Calculated properties

[r²SCAN+rVV10] Tl2HfSe3 (P21/m), sheet, 1 layer: energy of cleavage = 0.50 J m⁻²